Simulation summary

[DFT (LDA)] tetragonal Pd₂Pt₃Ni₂ in I4mm: density of states within about 0.2 eV of the Fermi level = 1.803 states/eV per atom, spin polarisation near the Fermi level = -23.85 %, largest spin moment on one atom = 0.675 μB
[vdW-DF] hexagonal YPd₂Al in P6₃/mmc: density of states within about 0.2 eV of the Fermi level = 0.545 states/eV per atom
[N12] MgLaCu2P2 in P-3m1 (remark: doubtful: it relaxed to a cell whose proportions differ from the given one's by over 8%): density of states within about 0.2 eV of the Fermi level = 0.323 states/eV per atom, shear modulus (Hill average) = 54.14 GPa, Young's modulus (Hill average) = 138.5 GPa, elastic constant C11 = 210.1 GPa, elastic constant C12 = 73.08 GPa, elastic constant C13 = 74.24 GPa
[WC] tetragonal Ti₃Fe₂Pd in P4/mmm: density of states within about 0.2 eV of the Fermi level = 0.705 states/eV per atom
[DFT-PBEsol] (100) tetragonal La₂Y₂Ge₂O surface in I4/mmm, d_slab = 9.1 Å: density of states within about 0.2 eV of the Fermi level = 1.002 states/eV per atom
[DFT-PBEsol] tetragonal Sc₅Co₄Cu in P4/mmm: density of states within about 0.2 eV of the Fermi level = 0.522 states/eV per atom, shear modulus (Hill average) = 54.65 GPa, Young's modulus (Hill average) = 142.7 GPa, elastic constant C11 = 201.7 GPa, elastic constant C12 = 86.88 GPa, elastic constant C13 = 82.59 GPa
[r2SCAN+D3(BJ)-ATM] AgAl in Cmcm: density of states within about 0.2 eV of the Fermi level = 0.231 states/eV per atom
[DFT-HSE06] trigonal SrCd₅Bi₄ in P3̄m1, uniaxial strain ∥ [112̄0]: -1%: density of states within about 0.2 eV of the Fermi level = 0.181 states/eV per atom
[vdW-DF-C09] tetragonal Ta₅Mn₄Ni in P4/mmm, +2% biaxial strain parallel to (001): density of states within about 0.2 eV of the Fermi level = 0.624 states/eV per atom
[LDA+SOC] tetragonal HfTiMoPd in P4mm, (001) plane strained biaxially by +3.6%, remaining dimensions unchanged: density of states within about 0.2 eV of the Fermi level = 0.748 states/eV per atom, mean Fermi velocity = 3.383 10⁵ m/s
[DFT-PBEsol] rhombohedral Rh₃Co₂ in R3̄m: density of states within about 0.2 eV of the Fermi level = 1.296 states/eV per atom, spin polarisation near the Fermi level = -12.51 %, largest spin moment on one atom = 1.818 μB
[DFT-PBEsol] (112̄0) rhombohedral LaNiO₃ surface in R3̄c, d_slab = 5.4 Å: density of states within about 0.2 eV of the Fermi level = 0.348 states/eV per atom, spin polarisation near the Fermi level = -20.97 %, largest spin moment on one atom = 0.700 μB
[r2SCAN+rVV10] tetragonal BaAl₂PtSi in I4mm, in the unit cell of BaMg₂PtSi: density of states within about 0.2 eV of the Fermi level = 0.437 states/eV per atom
[DFT-HSE06] tetragonal FeSi₂ in I4/mcm (remark: not the ground state): density of states within about 0.2 eV of the Fermi level = 0.201 states/eV per atom, spin polarisation near the Fermi level = -2.18 %, largest spin moment on one atom = 1.776 μB
[LDA (VWN)] Ag6ZnGa in P4/mmm: density of states within about 0.2 eV of the Fermi level = 0.324 states/eV per atom
[HSE03] cubic Ni₂CuSn in Fm3̄m, uniaxial strain ∥ [110]: +3%: density of states within about 0.2 eV of the Fermi level = 0.413 states/eV per atom, mean Fermi velocity = 8.059 10⁵ m/s, energy relative to the unstrained cell = 2.681 meV/atom, uniaxial stress, positive in tension = 1.782 GPa